Ti3O5(SO3) (space group P1)
functional: hybrid DFT (HSE06)
calculated band gap: 3.55 eV

AmCuOSe (space group P4/nmm, no. 129)
functional: DFT (r2SCAN)
absolute value of eQV_zz/h at the oxygen nucleus: 0.284 MHz
position of the highest-frequency peak in the oxygen NQR spectrum: 0.085 MHz
Vzz(Se): -0.50 ×10²¹ V/m²
electric field gradient asymmetry η at the selenium nucleus: 0.00